DFT results

triclinic Ge8Se7S in P-1, no. 2, at T = 300 K | r2SCAN+rVV10 | 50% thermal conductivity accumulation frequency at 100 nm grain size 45 cm^-1 | 90% thermal conductivity accumulation frequency at 100 nm grain size 91 cm^-1
hexagonal Pr3WO6Cl3 in P63/m, no. 176, at T = 300 K | DFT (r2SCAN) | 50% thermal conductivity accumulation frequency at 100 nm grain size 65 cm^-1 | 90% thermal conductivity accumulation frequency at 100 nm grain size 274 cm^-1
AgAsO4 in C2/c, at 300 K | DFT (r2SCAN) | 50% thermal conductivity accumulation frequency at 100 nm grain size 76 cm^-1 | 90% thermal conductivity accumulation frequency at 100 nm grain size 214 cm^-1
monoclinic Ba2Sn3O8 in C2/m, no. 12, at T = 300 K | DFT (r2SCAN) | 50% thermal conductivity accumulation frequency at 100 nm grain size 63 cm^-1 | 90% thermal conductivity accumulation frequency at 100 nm grain size 204 cm^-1